{"compound": "cubic strontium magnesium tungstate", "method": "r²SCAN", "highest ν_NQR(O) [MHz]": 0.060}
{"compound": "Ba₂BiLaO₆", "space_group": "Fm3̄m, No. 225", "method": "r²SCAN", "highest ν_NQR(O) [MHz]": 1.19}
{"compound": "Cl₆InNaRb₂", "space_group": "Fm3̄m, No. 225", "method": "r²SCAN+rVV10", "highest ν_NQR(Cl) [MHz]": 10.7}
{"compound": "FeGa₆Ge₆Y₄", "space_group": "Im3̄m, No. 229", "method": "r²SCAN", "highest ν_NQR(Ga) [MHz]": 12.2, "V_zz at the Ge nucleus [×10²¹ V/m²]": 1.05, "EFG asymmetry parameter η at the Ge site": 0.00, "magnitude of e²qQ/h at the Ge site [MHz]": 4.98, "highest ν_NQR(Ge) [MHz]": 0.831}
{"compound": "LiSrScBr6", "space_group": "P-31c", "method": "r²SCAN+rVV10", "highest ν_NQR(Br) [MHz]": 49.7}
{"compound": "Fr2YInI6", "space_group": "Fm-3m", "method": "r²SCAN+rVV10", "highest ν_NQR(I) [MHz]": 86.8}
{"compound": "Ba2CaMoO6", "space_group": "Fm-3m", "method": "r²SCAN", "highest ν_NQR(O) [MHz]": 0.100}
{"compound": "Ba2SnSbO6", "space_group": "Fm-3m", "method": "r²SCAN", "highest ν_NQR(O) [MHz]": 2.15}